tetragonal Hf1 La2 N2 Se2 (I4/mmm, tetragonal) by r²SCAN => principal component of the electric field gradient at the lanthanum site 2.58 ×10²¹ V/m², EFG asymmetry parameter η at the La site 0.00, La quadrupolar coupling constant C_Q (absolute value) 12.9 MHz, La NQR frequency ν_NQR (highest line) 2.76 MHz, principal component of the electric field gradient at the hafnium site 64.3 ×10²¹ V/m², EFG asymmetry parameter η at the Hf site 0.00
CeCuSi (P63/mmc) by r²SCAN => principal component of the electric field gradient at the copper site 8.05 ×10²¹ V/m², EFG asymmetry parameter η at the Cu site 0.00, Cu quadrupolar coupling constant C_Q (absolute value) 42.8 MHz, Cu NQR frequency ν_NQR (highest line) 21.4 MHz, principal component of the electric field gradient at the silicon site -0.65 ×10²¹ V/m², EFG asymmetry parameter η at the Si site 0.00
MgPt4CuAl2 (R-3m) by r²SCAN => principal component of the electric field gradient at the aluminum site 0.12 ×10²¹ V/m², EFG asymmetry parameter η at the Al site 0.00, Al quadrupolar coupling constant C_Q (absolute value) 0.415 MHz, Al NQR frequency ν_NQR (highest line) 0.125 MHz
trigonal Li3 Lu1 Sb2 (P-3m1, trigonal) by r²SCAN => principal component of the electric field gradient at the lutetium site -2.80 ×10²¹ V/m², EFG asymmetry parameter η at the Lu site 0.00, Lu quadrupolar coupling constant C_Q (absolute value) 236 MHz, Lu NQR frequency ν_NQR (highest line) 50.6 MHz, principal component of the electric field gradient at the antimony site 0.00 ×10²¹ V/m²